First-principles data

Ti2SiN4 (P2_1/m)
functional: r²SCAN
unit-cell volume: 294.6 Å³
number of atoms in the cell: 28

Sc2ZnAl intermetallic (Fm-3m)
functional: r2SCAN+rVV10
unit-cell volume: 300.5 Å³
number of formula units Z: 4
volume per atom: 18.78 Å³

nickel manganese antimonide (Ni2MnSb) (Pm-3m)
functional: GGA-PBEsol
unit-cell volume (16 atoms): 221.0 Å³

NbFe2Ni intermetallic (P4/mmm)
functional: r²SCAN
unit-cell volume (4 atoms): 50.20 Å³

InGa2BN4 (P3m1)
functional: PET-MAD-S 1.6 (machine-learned potential)
unit-cell volume: 88.31 Å³
number of atoms in the cell: 8

Cd2SeS (P-4m2)
functional: GGA-PBEsol
unit-cell volume: 105.9 Å³
number of formula units Z: 1

ScPdGaAl4 (P4/mmm)
functional: HSEsol+SOC
unit-cell volume: 117.0 Å³
number of formula units Z: 1

lead cadmium sulfide (Pb6CdS7) (I4/mmm)
functional: r²SCAN
unit-cell volume: 728.7 Å³
number of atoms in the cell: 28

cesium rubidium palladium hydride (CsRbPdH4) (I-4m2)
functional: PET-OMat-S (machine-learned potential)
unit-cell volume: 331.0 Å³
number of formula units Z: 2

Cd4PbS4Se (R3m)
functional: PET-OMat-S (machine-learned potential)
unit-cell volume (hexagonal axes): 860.7 Å³
number of atoms in the cell: 30
volume per atom: 28.69 Å³

lead tin oxide (PbSn3O8) (P-3m1)
functional: r2SCAN+rVV10
unit-cell volume (12 atoms): 161.5 Å³

Mn2Au4Zn3 intermetallic (C2/m)
functional: PET-OMat-S (machine-learned potential)
unit-cell volume: 290.3 Å³
number of atoms in the cell: 18

ZrNbGe2Sb2 (P4mm)
functional: GGA-PBEsol
unit-cell volume: 117.5 Å³
number of formula units Z: 1
volume per atom: 19.58 Å³

FeCo4Pd intermetallic (P6/mmm)
functional: PET-OMat-S (machine-learned potential)
unit-cell volume: 71.95 Å³
number of atoms in the cell: 6
volume per atom: 11.99 Å³

sulvanite copper niobium selenide (P-43m)
functional: r²SCAN
unit-cell volume: 181.6 Å³
number of formula units Z: 1

Al2CO (aluminium monoxycarbide) (R3m)
functional: GGA-PBEsol
unit-cell volume (hexagonal axes): 136.7 Å³
number of atoms in the cell: 12